Calculations on V6WMo3 (space group P21/m, #11) with DFT-r2SCAN yield a volume of the conventional unit cell (20 atoms) of 283.2 Å³ and a volume per atom of 14.16 Å³.
Calculations on Ir2Si (space group Fm-3m, #225) with DFT-PBEsol yield a unit cell volume of 175.8 Å³ and a number of formula units Z of 4.
With DFT-PBEsol, we obtain for CdPt3O4 (space group Pm-3n, #223) a unit cell volume (Z = 2) of 192.8 Å³ and a volume per atom of 12.05 Å³.
With PET-OMAD-S (machine-learned potential), we obtain for Sn2Hg3Zn3S8 (space group P3m1, #156) a volume of the conventional unit cell of 386.2 Å³ and a number of formula units Z of 1.
With DFT-PBEsol, we obtain for BiSbTe3 (space group P21/m, #11) a unit cell volume of 346.2 Å³, a number of atoms in the cell of 10 and a volume per atom of 34.62 Å³.
With BEEF-vdW, we obtain for In3AlP2Sb2 (space group Pm, #6) a unit cell volume of 237.4 Å³ and a number of formula units Z of 1.
With r2SCAN+rVV10, we obtain for cubic perovskite potassium magnesium chloride a volume of the conventional unit cell (5 atoms) of 120.2 Å³.
Calculations on RbAsSe2 (space group P21/c, #14) with DFT-r2SCAN yield a unit cell volume (32 atoms) of 1043 Å³.